Simulation summary

1. Pd2Si (Fm-3m): r2SCAN cell volume 183.7 Å³, number of formula units Z 4
2. Al7GaTe12 (Pm): r2SCAN+rVV10 volume of the conventional unit cell 636.0 Å³, number of formula units Z 1, volume per atom 31.80 Å³
3. V3IrAl2 (P6/mmm): PBEsol volume of the unit cell 165.2 Å³, number of formula units Z 2
4. BeSrAsH (P3m1): PBEsol cell volume 63.07 Å³, number of atoms in the cell 4, volume per atom 15.77 Å³
5. ZnMgTe2 (I-42d): r2SCAN+rVV10 unit cell volume 491.2 Å³, number of formula units Z 4
6. AuRbCl4 (C2/c): HSEsol unit-cell volume (Z = 4) 704.6 Å³
7. C54 TiSi2: vdW-DF-cx conventional cell volume 335.0 Å³, number of formula units Z 8
8. TlMn(BO3)2 (P-1): r2SCAN+U unit cell volume (10 atoms) 103.2 Å³
9. CuIrWTi (P4mm): PBEsol conventional cell volume 56.60 Å³, number of formula units Z 1
10. NiVF (R3m): PET-OMAD-S (machine-learned potential) cell volume (hexagonal axes, 9 atoms) 98.95 Å³
11. In3GaN4 (Imm2): r2SCAN unit cell volume 224.0 Å³, number of formula units Z 2, volume per atom 14.00 Å³
12. TiSr4Ba2O8 (I4/mmm): HSE06 cell volume V 538.7 Å³, number of formula units Z 2
13. BaC2 (C2/c): PBE unit-cell volume 283.7 Å³, number of atoms in the cell 12
14. Sr2Pt2Pd2P3 (I-4m2): PET-MAD-S 1.6 (machine-learned potential) cell volume V 342.3 Å³, number of formula units Z 2
15. InBa2O3Br (P4/nmm): r2SCAN unit cell volume (Z = 2) 283.3 Å³
16. In2NbTi2N2 (R3m): r2SCAN volume of the unit cell (hexagonal axes) 302.2 Å³, number of atoms in the cell 21, volume per atom 14.39 Å³
17. PbCd3S2Te2 (R3m): HSE06 unit cell volume (hexagonal axes, Z = 3) 772.4 Å³, volume per atom 32.18 Å³
18. L12 Tl3Y: PET-OMAD-S (machine-learned potential) cell volume V 102.2 Å³, number of formula units Z 1
19. 312 MAX phase Ti3C2Ge: r2SCAN unit cell volume (12 atoms) 147.3 Å³, volume per atom 12.27 Å³
20. SnZn3MgO6 (R3m): RPBE volume of the unit cell (hexagonal axes, 33 atoms) 417.6 Å³
21. Föppl-structure LiO: SevenNet-l3i5 (machine-learned potential) unit-cell volume 67.54 Å³, number of atoms in the cell 8
22. Mo4S3Se2Te3 (P3m1): SCAN+rVV10 cell volume (12 atoms) 254.0 Å³
23. InZrSc2 (P4/mmm): HISS volume of the conventional unit cell (4 atoms) 92.95 Å³
24. GaLiPdPt (P4mm): HSEsol cell volume V (Z = 1) 53.10 Å³
25. Li2RuF6 (P42/mnm): r2SCAN+rVV10 unit cell volume 189.5 Å³, number of atoms in the cell 18
26. CuWHf2 (P4/mmm): LDA cell volume 66.76 Å³, number of atoms in the cell 4
27. GaInCo4Y4 (C2): HSE06 (remark: doubtful) unit cell volume 418.2 Å³, number of formula units Z 2
28. Te2Se (P63mc): r2SCAN+D3(BJ) cell volume V 182.2 Å³, number of atoms in the cell 6, volume per atom 30.37 Å³
29. IrGe2 (Pnnm): HISS cell volume V (6 atoms) 100.4 Å³
30. Ta3NiS6 (P6_322): r2SCAN unit cell volume (20 atoms) 346.2 Å³, volume per atom 17.31 Å³
31. LaYO3 (C2/m): r2SCAN unit cell volume 301.5 Å³, number of formula units Z 4
32. ZrCuRbS3 (Cmcm): revTPSS unit cell volume (24 atoms) 543.1 Å³